Computed values

SnVS2Se2 (P-3m1, #164) by LDA → volume of the conventional unit cell (6 atoms) 120.5 Å³, volume per atom 20.09 Å³
CdSnAsSb (Cm, #8) by LDA → volume of the conventional unit cell (Z = 2) 243.6 Å³
Mg4SnGe (P4/mmm, #123) by r2SCAN → volume of the conventional unit cell 141.8 Å³, number of formula units Z 1
BiCu2I5 (I4/m, #87) by r2SCAN+rVV10 → volume of the conventional unit cell (Z = 2) 543.8 Å³
RbKBrI (P4/mmm, #123) by PBEsol → volume of the conventional unit cell 168.3 Å³, number of formula units Z 1
Li3Al2VO6 (C2/m) by r2SCAN+U → volume of the conventional unit cell 201.4 Å³, number of formula units Z 2
NbMoRhAl5 (Pmm2, #25) by MACE-MPA-0 (machine-learned potential) → volume of the conventional unit cell 120.6 Å³, number of formula units Z 1
BaSc2As2 (I4/mmm) by PET-OMat-S (machine-learned potential) → volume of the conventional unit cell (10 atoms) 272.7 Å³
MgZn2S2Se (Imm2, #44) by PET-MAD-S 1.6 (machine-learned potential) → volume of the conventional unit cell (12 atoms) 259.4 Å³, volume per atom 21.62 Å³
orthorhombic BeSiN2 (Pna21, #33) by PET-OMat-S (machine-learned potential) → volume of the conventional unit cell 136.1 Å³, number of formula units Z 4
Nb4IrCu3 (P4/mmm) by PBEsol → volume of the conventional unit cell 118.2 Å³, number of formula units Z 1
ZrPtSSe3 (P3m1, #156) by rVV10 → volume of the conventional unit cell (6 atoms) 141.3 Å³, volume per atom 23.55 Å³
Ca5S4Se (C2/m, #12) by r2SCAN → volume of the conventional unit cell (20 atoms) 476.0 Å³, volume per atom 23.80 Å³
monoclinic CdSiO3 by r2SCAN+rVV10 → volume of the conventional unit cell (Z = 12) 754.8 Å³
LiBSe2 (P3m1, #156) by PBE+D3(BJ) → volume of the conventional unit cell (4 atoms) 70.49 Å³
VNbC2 (R-3m, #166) by AM05 → volume of the conventional unit cell (hexagonal axes) 118.4 Å³, number of formula units Z 3, volume per atom 9.865 Å³